Task: estimate the DFT (r2SCAN) result for rhombohedral In3GaN3Sb (R3m, No. 160).
Answer: cell volume (hexagonal axes) 441.2 Å³ and number of formula units Z 3

Q: What does DFT (PBEsol) give for Ag4Al (Immm)?
A: The volume of the conventional unit cell (10 atoms) is 163.3 Å³.

Task: estimate the vdW-DF-C09 result for TiV2Au (F-43m).
Answer: cell volume 234.2 Å³ and number of formula units Z 4

Q: What does DFT (LDA) give for trigonal Pb4Si3C (P3m1, No. 156)?
A: The volume of the conventional unit cell (Z = 1) is 199.5 Å³.

Task: estimate the PET-OMat-S (machine-learned potential) result for cubic GeC7 (P-43m, No. 215).
Answer: volume of the unit cell (8 atoms) 57.73 Å³ and volume per atom 7.216 Å³

Task: estimate the DFT (PBEsol) result for chalcopyrite CuBS2.
Answer: unit cell volume (Z = 4) 220.1 Å³

Task: estimate the PET-OMat-S (machine-learned potential) result for orthorhombic Ni4Au3Al (Fmmm, No. 69).
Answer: volume of the unit cell (32 atoms) 438.4 Å³ and volume per atom 13.70 Å³

Task: estimate the DFT (r2SCAN) result for monoclinic K6NiCrS6 (Cm, No. 8).
Answer: cell volume V 787.6 Å³, number of formula units Z 2 and volume per atom 28.13 Å³

Task: estimate the DFT (PBEsol) result for monoclinic Cd4SSeTe2 (Cm, No. 8).
Answer: unit cell volume 481.8 Å³ and number of formula units Z 2

Q: What does DFT (PBEsol) give for rock-salt YS?
A: The volume of the unit cell (Z = 4) is 162.6 Å³.

Task: estimate the r2SCAN+rVV10 result for Cd2Be2S3Se (R3m).
Answer: unit-cell volume (hexagonal axes, 24 atoms) 483.0 Å³

Q: What does r2SCAN+rVV10 give for orthorhombic RbNiUSe3 (Cmcm, No. 63)?
A: The cell volume is 638.4 Å³ and the number of atoms in the cell is 24.